Pt4ThK [F-43m], face: (1 0 0) by r2SCAN (remark: with most of the surface rearranged) → Wulff-averaged surface energy 0.93 J/m^2, proportion of the equilibrium particle surface occupied by the dominant facet type 58 %, flatness of the minimum-surface-energy crystal shape 1, elongation of the equilibrium crystal shape 1, sphericity Ψ of the equilibrium particle shape 0.93, formation energy of a 5 nm nanoparticle -0.637 eV atom⁻¹
Fe2LaGe2 [I4/mmm] by PBEsol → Wulff-averaged surface energy 1.60 J/m^2, proportion of the equilibrium particle surface occupied by the dominant facet type 48 %, flatness of the minimum-surface-energy crystal shape 1.38, elongation of the equilibrium crystal shape 1, sphericity Ψ of the equilibrium particle shape 0.93, formation energy of a 5 nm nanoparticle -0.281 eV atom⁻¹